[HSE06+SOC] double perovskite Ba₂ZnUO₆, free carriers (electrons) (remark: The electrons are so heavy that they may hop rather than move in bands, which the calculation assumes): Seebeck coefficient at 600 K and a carrier concentration of 1e+18 cm⁻³ = -818 μV K⁻¹, Seebeck coefficient at 600 K and a carrier concentration of 1e+19 cm⁻³ = -619 μV K⁻¹, Seebeck coefficient at 600 K and a carrier concentration of 1e+20 cm⁻³ = -420 μV K⁻¹, Seebeck coefficient at 600 K and a carrier concentration of 1e+21 cm⁻³ = -216 μV K⁻¹
[HSE06+SOC] BaAl2Si2O8 (space group P-3), electrons: Seebeck coefficient at 600 K and a carrier concentration of 1e+18 cm⁻³ = -491 μV K⁻¹, Seebeck coefficient at 600 K and a carrier concentration of 1e+19 cm⁻³ = -295 μV K⁻¹, Seebeck coefficient at 600 K and a carrier concentration of 1e+20 cm⁻³ = -122 μV K⁻¹
[r2SCAN+SOC] KMgCl3 (space group P4/mbm), holes: Seebeck coefficient at 600 K and a carrier concentration of 1e+18 cm⁻³ = 754 μV K⁻¹, Seebeck coefficient at 600 K and a carrier concentration of 1e+19 cm⁻³ = 556 μV K⁻¹, Seebeck coefficient at 600 K and a carrier concentration of 1e+20 cm⁻³ = 359 μV K⁻¹, Seebeck coefficient at 600 K and a carrier concentration of 1e+21 cm⁻³ = 169 μV K⁻¹
[r2SCAN+SOC] strontium niobium oxide SrNb₂O₄ (space group Pbcm), free carriers (electrons): Seebeck coefficient at 600 K and a carrier concentration of 1e+18 cm⁻³ = -694 μV K⁻¹, Seebeck coefficient at 600 K and a carrier concentration of 1e+19 cm⁻³ = -496 μV K⁻¹, Seebeck coefficient at 600 K and a carrier concentration of 1e+20 cm⁻³ = -298 μV K⁻¹, Seebeck coefficient at 600 K and a carrier concentration of 1e+21 cm⁻³ = -105 μV K⁻¹